First-principles data

Calculations on a Cs_{i} center in tetragonal CsAgO (#139) (in the growth that favours it most) with r²SCAN+rVV10 with HSE06 band edges yield a formation energy with the Fermi level at midgap of 1.15 eV.

With r²SCAN, we obtain for orthorhombic CaAuSi (#62) a wavelength of the dip in reflectivity of 620 nm and a reflectivity at the dip of 38 %.

Calculations on a Pt_{Au} center in L12 Au3Cu (1 in 24) with OFR2 yield a mean density of states in a window of roughly ±0.4 eV centred on EF of 0.283 states/eV per atom.

Calculations on ScGa2N3 (Imm2) with PET-OMat-S (machine-learned potential) (remark: without LO-TO splitting) yield an ω_max(Γ) of 608 cm-1.

Calculations on amorphous Ga2O3/In2O3-doped SnO2 (12.3 mol% Ga2O3 and 4.7 mol% In2O3) with r²SCAN+rVV10 (remark: a learned potential made the glass; this method failed its lab check; its conductivities tend to be low) yield an AF thermal conductivity at 300 K of 0.841 W/mK and a coefficient of thermal diffusivity at 300 K of 0.338 mm²/s.

Calculations on tetragonal MnAl2Te4 (#121) (at 600 K) with r²SCAN+rVV10 yield a median free path of the heat carriers of 28 nm, a median group velocity vg of the heat carriers of 1.7 km/s and a κ-weighted median phonon relaxation time of 15 ps.

With r²SCAN+rVV10 with HSE06 band edges, we obtain for a V_{In} center in rhombohedral ordered In0.5Al0.5Sb (#160) (in the growth that favours it most) (remark: further charges may be stable) an E_f(q = -2, EF = E_VBM) of 2.82 eV and an E_f(q = -3, EF = E_VBM) of 3.44 eV.

Calculations on triclinic EuGeS3 (#2) with r²SCAN+rVV10 yield a mean net atomic charge of Eu from Bader analysis of 1.57 e, a mean net atomic charge of Ge from Bader analysis of 1.41 e and a mean net atomic charge of S from Bader analysis of -0.99 e.

Calculations on K4SeTe (R-3m) with GGA-PBEsol yield a lowest Γ-point phonon frequency excluding acoustic modes (imaginary reported as negative) of 45.47 cm-1, a ⟨ε∞⟩ of 3.471, a κl,avg (300 K) of 1.456 W/mK, a 300 K lattice thermal conductivity (LTC) transverse to the c axis of 1.484 W/mK, a lattice thermal conductivity parallel to c (300 K) of 1.399 W/mK and a lattice thermal conductivity (κxx + κyy + κzz)/3 at 300 K with one isotope per element of 1.465 W/mK.

With r²SCAN, we obtain for orthorhombic barium tin tetrafluoride (#38) a first-order pressure coefficient of the electronic gap of -83.4 meV/GPa, a calculated band gap volume deformation potential of 3.44 eV and a bulk modulus B of 41.2 GPa.

Calculations on tetragonal WPt6Cu (#123) with r²SCAN yield a plasma energy of 3.25 eV, a vF,rms of 3.25 ×10⁵ m/s, an electrical resistivity times electron MFP of 17.1 ×10⁻¹⁶ Ω m², a smallest intraband plasma frequency of 2.63 eV, a maximum Drude plasma frequency of 3.52 eV and a figure of merit ρλ along the optimal transport axis of 14.8 ×10⁻¹⁶ Ω m².

Calculations on triclinic TlScSn2Cl8 (#2) with r²SCAN+rVV10 yield an energy above the convex hull of 35 meV/atom, a cohesive energy Ec of 3.63 eV per atom, a mass density of 3.95 g/cm3 and a heat of formation with spin-orbit effects included of -1.607 eV per atom.

Calculations on Ba2Rh3 (Cmce) with r²SCAN yield an abs. cross section per particle volume (small sphere in water, 400–700 nm) of 16 μm²/μm³ and an abs. cross section per particle volume (small sphere in water, 700–1350 nm) of 4.1 μm²/μm³.

Calculations on tetragonal ordered MgSe0.5S0.5 (#115) (temperature: 300) with HSE yield a c-axis lattice thermal conductivity at 300 K from the Boltzmann transport equation with HSE06 of 16.54 W/mK.

Calculations on orthorhombic dicobalt germanide (#62) (compare: mixture) with LDA against the same mixture relaxed again yield a LDA energy relative to the mixture of competing phases of -36 meV/atom.

With r²SCAN, we obtain for orthorhombic Zr4C2P (#63) a product of resistivity and electron mean free path along the least favourable axis of 33.0 ×10⁻¹⁶ Ω m².

Calculations on holes in rock-salt sodium fluoride with r²SCAN + spin-orbit coupling (remark: The holes are so heavy that they may hop rather than move in bands, which the calculation assumes) yield a Seebeck coefficient (1e+18 cm⁻³ doping, 600 K) of 912 uV/K, a Seebeck coefficient (1e+19 cm⁻³ doping, 600 K) of 714 uV/K, a Seebeck coefficient (1e+20 cm⁻³ doping, 600 K) of 517 uV/K and a Seebeck coefficient (1e+21 cm⁻³ doping, 600 K) of 323 uV/K.

With r²SCAN+rVV10, we obtain for rhombohedral Sb2TeSe2 (0001)/monoclinic As2Te3 (001) a work of separation W_sep of 0.30 J/m2 and a shortest interatomic distance across the interface of 3.40 Å.

Calculations on holes in triclinic ZnGa2TeSe3 (#1) with HSE06 + spin-orbit coupling yield a maximum S²σ/τ at 300 K for abs(S) ≥ 100 μV/K of 5.0 ×10¹⁰ W/(m K² s) and a maximum S²σ/τ at 600 K for abs(S) ≥ 100 μV/K of 23 ×10¹⁰ W/(m K² s).

With r²SCAN, we obtain for tetragonal Mn2Pu3N6 (#139) a magnitude of the Mn spin magnetic moment with spin-orbit coupling of 2.22 μ_B, a magnitude of the Pu spin magnetic moment with spin-orbit coupling of 3.76 μ_B and a net spin magnetic moment including spin–orbit interaction of 1.29 μB per formula unit.

Calculations on the (100) surface plane of monoclinic ordered InSe0.5S0.5 (#10) (18.5 Å film) with HSE03+SOC (remark: doubtful) yield a workfunction of 5.38 eV.

Calculations on the (110) surface of TeO2 (C2/c) (ending in O over Te, from the bulk band edges) with r²SCAN+rVV10 yield a conduction band minimum below the vacuum level of 2.78 eV.

With GGA-PBEsol, we obtain for a (110) film of MgTiCuIn (about 11 Å thick, with Sn for the outermost In) a net spin moment of 0.14 μ_B/atom.

Calculations on chalcopyrite BeSnAs2 (#122) with r²SCAN (remark: signs depend on the cell's orientation) yield a r63 Pockels coefficient of -1.37 pm/V and a r41 Pockels coefficient of -0.81 pm/V.